Computed values

According to r2SCAN meta-GGA, CoIrGaAl in #216 has an energy above the ground-state hull of 37 meV per atom, a cohesive energy of 5.15 eV atom⁻¹, a density of states at the Fermi level of 0.23 per eV per atom, a bare Sommerfeld coefficient of 2.20 mJ/(mol K²), a mass density of 11.27 g/cm³ and a formation energy per atom including spin-orbit coupling of -0.564 eV atom⁻¹.